Simulation summary

* chalcopyrite lithium gallium telluride: r2SCAN+rVV10 unit cell volume 471.7 Å³, number of atoms in the cell 16
* Ba₅PdN (C2/c): DFT-r2SCAN unit cell volume 1450 Å³, number of formula units Z 4, volume per atom 51.77 Å³
* Sc₄Sb₃Se (R3̄m): DFT-r2SCAN unit cell volume (hexagonal axes) 579.6 Å³, number of formula units Z 3
* Rb₃KTh₂Se₆ (C2/m): r2SCAN+rVV10 unit cell volume (24 atoms) 812.6 Å³
* TiRe₃N₂ (P6₃/mmc): DFT-r2SCAN unit cell volume 135.7 Å³, number of formula units Z 2, volume per atom 11.31 Å³
* A7 antimony: vdW-DF-cx unit cell volume (hexagonal axes) 181.6 Å³, number of atoms in the cell 6
* LiBa₃SrBi₃O₁₂ (R3̄m): MACE-MPA-0+D3(BJ) (machine-learned potential) unit cell volume (hexagonal axes) 922.8 Å³, number of atoms in the cell 60
* Ca2Mg2Bi3 (C2/m): r2SCAN+rVV10 unit cell volume 843.6 Å³, number of formula units Z 4
* Ba₂Pd₆SbTe (C2/m): DFT-r2SCAN unit cell volume 481.0 Å³, number of atoms in the cell 20, volume per atom 24.05 Å³
* Mg2LaTaO6 (R-3): DFT-PBEsol unit cell volume (hexagonal axes, 30 atoms) 384.6 Å³
* SnSi₂ (P6/mmm): DFT-r2SCAN unit cell volume 60.77 Å³, number of formula units Z 1
* Sr₂AuSb (Fm3̄m): DFT-PBEsol unit cell volume (Z = 4) 467.3 Å³, volume per atom 29.20 Å³
* SrAl₄₇Si₁₆ (I4/mmm): DFT-r2SCAN unit cell volume (128 atoms) 2016 Å³
* EuMg₂ (P6/mmm): DFT-PBE unit cell volume 86.64 Å³, number of formula units Z 1
* K2YO6I (Fm-3m): DFT-HSE06 unit cell volume (Z = 4) 554.4 Å³
* L21 Mn₂VAl: DFT-HSE06 unit cell volume 242.6 Å³, number of atoms in the cell 16
* CdAlCl₅ (Immm): DFT-PBEsol unit cell volume 341.4 Å³, number of formula units Z 2
* ZrTiV10 (C2/m): DFT-r2SCAN unit cell volume 344.5 Å³, number of atoms in the cell 24
* BaMg₂Cu₂ (I4/mmm): DFT-r2SCAN unit cell volume (Z = 2) 235.9 Å³, volume per atom 23.59 Å³
* CoPdGe2 (Pmc21): DFT-r2SCAN unit cell volume 116.2 Å³, number of atoms in the cell 8
* Y₄Au₃Zn (P4/mmm): PET-OMAD-S (machine-learned potential) unit cell volume 177.8 Å³, number of formula units Z 1
* BiTeI (bismuth telluroiodide) (P2₁/c): rev-vdW-DF2 unit cell volume (12 atoms) 492.4 Å³
* Mn₂Si₃O₈ (P222₁): DFT-r2SCAN unit cell volume 707.7 Å³, number of formula units Z 4
* Sr₃Hg₂Sn₂ (Immm): DFT-PBEsol unit cell volume (Z = 2) 437.7 Å³, volume per atom 31.27 Å³